DFT results

DFT (r2SCAN) gives Y4PtTe in Pnma a D_calc of 6.98 g/cm^3, a signed distance to the hull of all other phases (positive above) of 43 meV atom⁻¹, a cohesive energy of 5.08 eV per atom and an electronic density of states at the Fermi level N(EF) of 0.80 per eV per atom.
DFT (r2SCAN) predicts that ordered CaCd0.5Zn0.5SeS in Pm ((2,2) superlattice) has a formation energy from the elements of -1.40 eV per atom.
r2SCAN+rVV10 gives Sc2CdSe4 in Fd-3m an average atomic basin volume of cadmium from Bader analysis of 21.8 Å3, an average atomic basin volume of scandium from Bader analysis of 10.8 Å3 and an average atomic basin volume of selenium from Bader analysis of 33.4 Å3.
r2SCAN+SOC predicts that Tl2O in R-3m (remark: The undoped crystal's own electrons and holes change the coefficient by 10 μV/K or more up to 10¹⁸ per cm³ at 600 K and up to 10¹⁹ at 900 K, and the second set's often at heavier doping and lower temperature too. Those values, of which some even have their sign reversed, hang on the gap, and on giving electrons and holes the same relaxation time. r2SCAN usually makes a gap too narrow. HSE06 gives these bands a gap of 0.89 eV) has a Seebeck coefficient S of the undoped material at 600 K of -228 μV K⁻¹ and a Seebeck coefficient S of the undoped material at 900 K of -168 μV K⁻¹.
r2SCAN shifted to the HSE06 gap gives W2Bi3SbO12 in P1 a refractive index in the long-wavelength limit of 2.34, an ion-clamped dielectric constant of 5.47, a real refractive index (589 nm) of 2.43, a double refraction at long wavelengths of 0.063, a birefringence at 589 nm of 0.080 and an Abbe value of 20.
r2SCAN+U gives MoZnO2 in R-3m a magnetization M of 0.00 Bohr magnetons per atom.
DFT (r2SCAN) gives CoZnGe in P42/mmc a n(Ge 4p) per atom summed over filled states of 3.3 and an occupied Ge 4p band center relative to the Fermi level of -4.11 eV.
r2SCAN+U gives Ca2YMoO6 in P21/c a r.m.s. amplitude of vibration of molybdenum parallel to the a axis at 298 K of 0.057 Å, an rms displacement of Mo along the b axis at 298 K of 0.057 Å, a root-mean-square displacement of molybdenum along the c axis at 298 K of 0.057 Å, a r.m.s. amplitude of vibration of oxygen parallel to the a axis at 298 K of 0.089 Å, an rms displacement of O along the b axis at 298 K of 0.089 Å and a root-mean-square displacement of oxygen along the c axis at 298 K of 0.093 Å.
r2SCAN+rVV10 gives AlNiTe in R3m a bulk resistivity times mean free path along the axis where the product is largest of 69.2 ×10⁻¹⁶ Ω m².
r2SCAN+rVV10 predicts that a-Zn0.57Mg0.28W0.08Ga0.07O1.195 (remark: a learned potential made the glass) has a material density of 5.273 g/cm^3, a Young modulus of 101.661 GPa, an average coordination number of the cations of 4.442, a bond length averaged over all bonds of 1.975 Å and a per-atom formation energy of -2.039 eV per atom.
DFT (r2SCAN) gives Fe2Sc3Ge3 in Cmcm a magnetization M of 0.00 Bohr magnetons per atom.
r2SCAN+rVV10 gives ZrK2S4 in Pbca an elastic constant C44 of 11.1 GPa, an elastic constant C55 of 12.8 GPa and an elastic constant C66 of 16.4 GPa.
r2SCAN+rVV10 with HSE06 band edges predicts that interstitial P (P_i) in ordered InAs0.5P0.5 in I-42d has a (+1/0) charge transition level above the VBM of 0.69 eV and a (+1/0) charge transition level below the CBM of 0.22 eV.
DFT (r2SCAN) gives Sc2YSe in Cmcm a calculated band gap of 0.00 eV.
hybrid DFT (HSE06) predicts that Na2MgGeO4 in Pc has a calculated band gap of 5.16 eV.
HSE06+SOC gives conduction electrons in antifluorite SnMg2 in Fm-3m a maximum PF/τ at 300 K with a Seebeck coefficient of at least 100 μV/K in magnitude of 8.2 ×10¹⁰ W/(m K² s) and a maximum PF/τ at 600 K with a Seebeck coefficient of at least 100 μV/K in magnitude of 47 ×10¹⁰ W/(m K² s).
SevenNet-l3i5 (machine-learned potential) gives Cu2AuNiPt2Fe2 in P-4m2 ((2,2) superlattice) a formation energy from the elements of -0.13 eV per atom.
r2SCAN+rVV10 predicts that cubic thorium mononitride (100) grown on thortveitite-type lutetium pyrosilicate (110) has a shortest interatomic distance across the interface of 2.34 Å and an interface dipole Δ of -0.167 eV.
r2SCAN+rVV10 gives NaAgSnCl4 in Imma an electron mass parallel to the b-axis of 0.37 mₑ, an electron effective mass along the a axis of 0.99 mₑ and an effective mass of electrons along the crystallographic c axis of 1.2 mₑ.
r2SCAN+rVV10 gives C2H2N6 in P21/c a B0 of 27 GPa.
DFT (r2SCAN) gives C49 HfSi2 in Cmcm a shear modulus G of 102 GPa and a Young modulus of 244 GPa.
hybrid DFT (HSE06) predicts that MoN2 in P-6m2 (biaxially strained by -3% in the (0001) plane) has a calculated band gap of 1.50 eV.
DFT (PBEsol) gives BiTeF in R-3m a formation energy from the elements of -1.10 eV per atom.
DFT (r2SCAN) predicts that ordered Mg0.5Cd0.5O in R-3m has a Fröhlich effective mass for holes of 1.9 mₑ and a Frohlich mass (electron) of 0.26 mₑ.